[optB88-vdW] Ga3AlP4 (P-4m2): volume of the conventional unit cell = 166.3 Å³, number of formula units Z = 1
[PET-MAD-S 1.6+D3(BJ) (machine-learned potential)] Cs2SrGe2Se2S2 (C2/m): volume of the unit cell = 543.8 Å³, number of atoms in the cell = 18, volume per atom = 30.21 Å³
[WC] Ag2Ga2GeO6 (C2/m): unit cell volume (22 atoms) = 281.2 Å³, volume per atom = 12.78 Å³
[r2SCAN+rVV10] BiInTe (Pbam): unit cell volume = 836.4 Å³, number of atoms in the cell = 24, volume per atom = 34.85 Å³
[DFT (r2SCAN)] KAg2F6 (P4/m): cell volume V (18 atoms) = 302.4 Å³
[MACE-MPA-0 (machine-learned potential)] ScNiPt3Au (R3m): unit cell volume (hexagonal axes) = 294.3 Å³, number of formula units Z = 3, volume per atom = 16.35 Å³
[DFT (r2SCAN)] In4Te3 (R-3m): conventional cell volume (hexagonal axes, 21 atoms) = 644.6 Å³, volume per atom = 30.70 Å³
[DFT (r2SCAN)] K3CoSn4 (Pmmn): volume of the conventional unit cell (16 atoms) = 569.1 Å³
[DFT (r2SCAN)] ScZnAl2 (Ama2): conventional cell volume (16 atoms) = 268.8 Å³
[HSEsol] Sb4BO6(BO3) (P2_1): cell volume V = 601.8 Å³, number of formula units Z = 2
[PET-OMAD-S (machine-learned potential)] antifluorite dipotassium monoxide: cell volume = 253.9 Å³, number of atoms in the cell = 12
[DFT (r2SCAN)] BaSi2S5 (P31m): cell volume (Z = 1) = 189.7 Å³
[hybrid DFT (HSE06)] Hf3MoRu2 (P4/mmm): cell volume V (Z = 1) = 103.5 Å³
[DFT (r2SCAN)] BaMgSn2 (Pnma): conventional cell volume (Z = 4) = 508.8 Å³
[EAM (force field)] TaMo (Amm2): unit cell volume = 266.5 Å³, number of atoms in the cell = 16
[r2SCAN+rVV10] ordered Hf0.5Zr0.5SSe (Pm): unit-cell volume (6 atoms) = 144.1 Å³, volume per atom = 24.01 Å³
[DFT (r2SCAN)] TiAl3 (titanium trialuminide) (P4/mmm): conventional cell volume (4 atoms) = 64.47 Å³
[DFT (PBE)] CuPt-ordered InGaSb2: conventional cell volume (hexagonal axes) = 397.7 Å³, number of formula units Z = 3, volume per atom = 33.14 Å³
[DFT (r2SCAN)] Ca2PtHfSi2O10 (P-1): unit cell volume = 388.8 Å³, number of formula units Z = 2
[hybrid DFT (HSE06)] ZnAl2SiP4 (I-42m): unit cell volume (16 atoms) = 317.1 Å³
[PET-OMat-S (machine-learned potential)] NbTi3Ge4Si4 (C2): unit-cell volume (Z = 2) = 366.6 Å³
[DFT-LDA] Ta2AuSi (P4/mmm): unit cell volume (4 atoms) = 62.14 Å³
[DFT (r2SCAN)] TiTaNb2W4 (C2/m): unit cell volume = 265.3 Å³, number of atoms in the cell = 16
[PET-MAD-S 1.6 (machine-learned potential)] ordered Hf0.6Zr0.4N (C2/m): volume of the conventional unit cell (20 atoms) = 237.0 Å³
[PET-OMat-S (machine-learned potential)] Ni3AuIn2 (P6/mmm): volume of the unit cell (Z = 1) = 103.2 Å³
[PET-OMat-S (machine-learned potential)] Co4Al3Ga5 (P-43m): volume of the unit cell = 181.7 Å³, number of formula units Z = 1
[r2SCAN+rVV10] rhombohedral elemental bismuth: unit cell volume (hexagonal axes, 6 atoms) = 213.1 Å³
[DFT (r2SCAN)] InGa2Ge2 (I4/mmm): unit-cell volume = 213.6 Å³, number of atoms in the cell = 10, volume per atom = 21.36 Å³
[DFT (PBEsol)] Zn2HfSiO6 (R3): unit cell volume (hexagonal axes) = 303.8 Å³, number of formula units Z = 3
[r2SCAN+rVV10] CuScBrI3 (P1): unit cell volume (6 atoms) = 217.8 Å³, volume per atom = 36.29 Å³
[DFT (PBEsol)] TaRuNi4 (F-43m): unit cell volume = 283.5 Å³, number of atoms in the cell = 24
[DFT (PBEsol)] RuIr (Cmmm): cell volume (4 atoms) = 56.74 Å³, volume per atom = 14.18 Å³